First-principles data

crystal, symmetry, case, method, remark, result
tetragonal RuLaAsO, P4/nmm, -, DFT-r2SCAN, -, density of states at the Fermi level 0.21 per eV per atom
trigonal Mg2YbSb2, P-3m1, -, MACE-MPA-0 (machine-learned potential), without LO-TO splitting, highest phonon wavenumber at q = 0 (without LO–TO splitting) 237 cm⁻¹
monoclinic TiGa4O8, C2/m, -, DFT-r2SCAN, -, elastic stiffness C11 206 GPa; elastic stiffness C12 134 GPa; elastic stiffness C13 119 GPa; elastic stiffness C22 390 GPa; elastic stiffness C23 101 GPa; elastic stiffness C33 320 GPa
tetragonal In2Sr3O6, I4/mmm, hole carriers, r2SCAN+SOC, -, Seebeck coefficient α for a doping density of 1e+18/cm³ at 900 K 690 μV/K; Seebeck coefficient α for a doping density of 1e+19/cm³ at 900 K 493 μV/K; Seebeck coefficient α for a doping density of 1e+20/cm³ at 900 K 297 μV/K; Seebeck coefficient α for a doping density of 1e+21/cm³ at 900 K 123 μV/K
monoclinic Ti2RbO4, C2/m, -, DFT-r2SCAN, -, density ρ 4.47 g cm⁻³; cohesive energy Ec 6.06 eV per atom
orthorhombic GaCu2LaSr2O7, Ima2, absolute temperature 300 K, DFT-r2SCAN, -, third- to second-order force ratio F3/F2 in percent at classical thermal displacements 19; percentage share of four-phonon interactions in the scattering of heat-conducting phonons 8; percentage of lattice thermal conductivity from wave-like tunnelling 18
orthorhombic Pd3BaSi, Imma, -, DFT-r2SCAN, -, maximum ρλ over the transport axes 24.8 ×10⁻¹⁶ Ω m²
triclinic FeVP2O8, P1, -, r2SCAN+U, -, energy above the convex hull 18 meV per atom; density ρ 3.42 g cm⁻³
rhombohedral AuCs3S2, R-3c, -, r2SCAN+rVV10, -, in-plane (ab) electron effective mass 0.89 m_e; me*[001] 0.33 m_e
TiAuAl, P63/mmc, -, DFT-r2SCAN, -, plasma energy 2.82 eV; Fermi velocity vF (rms) 3.02 ×10⁵ m/s; bulk resistivity × electron mean free path 20.5 ×10⁻¹⁶ Ω m²; lowest free-carrier plasma energy 2.21 eV; largest intraband plasma frequency 3.76 eV; ρλ along the most favorable axis 12.3 ×10⁻¹⁶ Ω m²
tetragonal BaCu4TiO17P4, P4212, -, r2SCAN+U, -, magnitude of CQ(Cu) 68.9 MHz; max. NQR freq. (Cu) 34.5 MHz; Vzz(Ti) 0.075 ×10²¹ V/m²; (Vxx − Vyy)/Vzz at the Ti site 0.00; magnitude of CQ(Ti) 0.447 MHz; max. NQR freq. (Ti) 0.096 MHz
triclinic Ga2Rh4Mg5, P-1, -, DFT-r2SCAN, -, "lightness (L*) 79; a* coordinate in CIELAB color space -1; colour coordinate b* 6; CIE 1976 a,b chroma 6"
orthorhombic AuSi, Cmcm, -, DFT-r2SCAN, -, Vzz(Si) 2.83 ×10²¹ V/m²; (Vxx − Vyy)/Vzz at the Si site 0.68
tetragonal SnCoSi2, P4/mbm, -, DFT-r2SCAN, -, formation energy 0.05 eV per atom
MnNi9Ge2, P4/mmm, -, DFT-r2SCAN, -, width of the hyperbolic frequency range 0.00 eV; average imaginary part of the interband relative permittivity (800–2500 nm) 58
tetragonal InSrBa2, P4mm, -, HSEsol+SOC, -, density of electronic states g(E) within roughly 0.2 eV on either side of the Fermi level 0.978 states/eV per atom; avg. Fermi velocity vF 2.805 10⁵ m/s
gamma2-Zn3Au, -, -, DFT-r2SCAN, -, average Bader charge of Au -1.03 e; average Bader charge of Zn 0.34 e
Sr2CuAgSb2, P-6m2, -, r2SCAN+rVV10, -, atomic volume 27.0 A^3/atom
cubic YO (yttrium monoxide), Fm-3m, -, DFT-r2SCAN, -, incompressibility 155 GPa
FeNi2Zn, I4/mmm, -, DFT-r2SCAN, -, interband part of Im ε(ω) at a photon energy of 3 eV 12; interband part of Im ε(ω) at a photon energy of 5 eV 6.3
Na6HfO5, I4mm, -, r2SCAN shifted to the HSE06 gap, -, energy at which direct absorption first reaches 1 per micrometre 4.56 eV; calculated offset of the absorption onset above the band gap 0.51 eV; energy at which direct absorption first reaches 10 per micrometre 5.55 eV; direct-transition absorption coefficient α(589 nm) 0.00 per μm; theoretical maximum power conversion efficiency of a 0.5 μm thick solar cell from direct absorption 0.0 %
trigonal Ba2SH2, P-3m1, -, AM05, -, directional harmonic mean hole mass ⟨1/mh*⟩⁻¹ 0.614 m_e
cubic SnTi3, Pm-3m, -, HSE12, -, density of electronic states g(E) within roughly 0.2 eV on either side of the Fermi level 0.562 states/eV per atom; avg. Fermi velocity vF 3.859 10⁵ m/s
RbTiVS4, Cm, -, DFT-HSE06, -, calculated smallest direct gap 1.14 eV
hexagonal Bi2IrZr6, P-62m, -, DFT-r2SCAN, -, "lightness (L*) 78; a* coordinate in CIELAB color space -1; colour coordinate b* 5; CIE 1976 a,b chroma 6"
Rb2NaPu3O12, R-3m, -, r2SCAN shifted to the HSE06 gap, -, calculated offset of the absorption onset above the band gap 0.40 eV; energy at which direct absorption first reaches 10 per micrometre 3.02 eV; direct-transition absorption coefficient α(589 nm) 0.00 per μm; theoretical maximum power conversion efficiency of a 0.5 μm thick solar cell from direct absorption 6.1 %
trigonal Cs3Cm(PO4)2, P-3m1, -, DFT-r2SCAN, -, valence-band separation Ev1 − Ev2 within the VBM spin channel 0.13 eV
orthorhombic Ga2AgLu, Cmcm, -, DFT-r2SCAN, -, density ρ 9.42 g cm⁻³; cohesive energy Ec 3.66 eV per atom; electronic density of states at the Fermi level N(EF) 0.339 per eV per atom
triclinic Hg2SbF5, P1, -, r2SCAN+rVV10, -, electron band mass 1.40 m_e
rhombohedral Ni5O8, R-3m, absolute temperature 600 K, r2SCAN+U, -, median heat-carrier MFP 30 nm; median velocity of the phonons responsible for heat conduction 4.0 km/s; median lifetime of heat-carrying phonons 6.5 ps
tetragonal ZnAu2MgBa, I-4m2, -, MACE-MPA-0 (machine-learned potential), -, lowest q = 0 optical phonon frequency ν_opt (minus sign if imaginary) 58.52 cm⁻¹
ScInS2, R-3m, Ni on Sc's site, r2SCAN with HSE06 band edges, further charges may be stable, no. of unpaired e⁻ (charge -1) 2; no. of unpaired e⁻ (charge -3) 0.00